Computed values

Q: What does DFT-PBEsol give for Ca2Cu3Zn8Al6 intermetallic [R-3m, #166]?
A: The crystallographic density Dx is 5.36 g cm⁻³ and the DOS at EF is 0.23 per eV per atom.

Q: What does DFT (r2SCAN) give for La2Ir3AgSn4 intermetallic [P-4m2, #115]?
A: The crystallographic density Dx is 10.6 g cm⁻³.